Computed values

DFT (r2SCAN) run on Cm6ZrO12 (R-3) finished: net magnetic moment = 40 μB per formula unit, magnetic polarization J = 1.67 T, Fermi-level spin polarization = 100 %
r²SCAN+rVV10 run on CmSb3S6 (P2_1/m) finished: net magnetic moment = 0.00 μB per formula unit
r²SCAN+U run on CuFeCm2O6 (P2_1/c) finished: net magnetic moment = 3 μB per formula unit, magnetic polarization J = 0.30 T